First-principles data

TaZrSe4 in C2/c by PBE+D3(BJ) -> unit cell volume (24 atoms) 538.4 Å³, volume per atom 22.43 Å³